Q: What does r2SCAN give for Hf3Li2Mg2N6 [C2/m, monoclinic]?
A: The conventional cell volume is 297.4 Å³, the number of atoms in the cell is 26 and the volume per atom is 11.44 Å³.

Task: estimate the HSE06 result for Ga2SSi [I-42d, tetragonal].
Answer: conventional cell volume 347.4 Å³, number of atoms in the cell 16 and volume per atom 21.71 Å³

Q: What does HSE06 give for In2MgN22P12 [C2/m, monoclinic]?
A: The conventional cell volume is 879.1 Å³, the number of atoms in the cell is 74 and the volume per atom is 11.88 Å³.

Task: estimate the MEAM (force field) result for Ca4Mg [I4/m].
Answer: conventional cell volume (10 atoms) 381.3 Å³

Q: What does r2SCAN give for Al12GaZn3 [P4/mmm, tetragonal]?
A: The conventional cell volume is 252.3 Å³ and the number of formula units Z is 1.

Q: What does r2SCAN give for In7Si2 [P21/m, monoclinic]?
A: The conventional cell volume (72 atoms) is 1846 Å³.

Task: estimate the r2SCAN result for Al6As5Sb [C222, orthorhombic].
Answer: conventional cell volume (24 atoms) 573.4 Å³

Task: estimate the LDA result for PbS [P63/mmc].
Answer: conventional cell volume (Z = 2) 103.1 Å³

Q: What does TM give for ReB [Pnma]?
A: The conventional cell volume (8 atoms) is 80.94 Å³.

Task: estimate the r2SCAN result for Ta3VW4 [Cmmm, orthorhombic].
Answer: conventional cell volume 259.9 Å³, number of atoms in the cell 16 and volume per atom 16.25 Å³

Q: What does LDA give for MgS4Se2Zn5 [P3m1, trigonal]?
A: The conventional cell volume (Z = 1) is 243.1 Å³ and the volume per atom is 20.26 Å³.

Q: What does r2SCAN give for N2TaZn [I41/amd, tetragonal]?
A: The conventional cell volume is 165.1 Å³ and the number of atoms in the cell is 16.

Q: What does r2SCAN+rVV10 give for SrTe4Y2 [Pnma, orthorhombic]?
A: The conventional cell volume is 955.1 Å³, the number of atoms in the cell is 28 and the volume per atom is 34.11 Å³.

Task: estimate the r2SCAN result for Ac2ErHoO6 [P21/c, monoclinic].
Answer: conventional cell volume (20 atoms) 314.0 Å³

Q: What does r2SCAN give for CaPtP2O7 [Imma]?
A: The conventional cell volume (44 atoms) is 557.9 Å³.

Q: What does LDA give for InGaAsSb [P3m1]?
A: The conventional cell volume is 111.0 Å³, the number of atoms in the cell is 4 and the volume per atom is 27.75 Å³.